Calculated properties

When Sn (grey, Fd-3m) is measured, the formation enthalpy is -2.1 kJ/mol, or -0.0218 eV/atom (relative to white Sn). body-centered cubic Sn (non-spin-polarized) was studied in DFT (r2SCAN), where its ΔHf equals 0.2 eV per atom.

Zr2Pt9In (P4/mmm, no. 123) was studied in DFT (r2SCAN), where its ΔHf equals -0.9 eV per atom.